DFT results

| formula | symmetry | case | functional | electronic part of the relative permittivity after widening the bandgap to that of HSE06 | static dielectric constant with the band gap corrected to the HSE06 value |
|---|---|---|---|---|---|
| MgZn2O3 | Immm | carriers: electrons | PBEsol, with the gap widened to HSE06's | 4.0 | 19.6 |
| SnP2Se6 | R3 | - | PBEsol, with the gap widened to HSE06's | 8.4 | 12.7 |
| MgBeTe2 | I-42d | - | PBEsol, with the gap widened to HSE06's | 6.0 | 8.3 |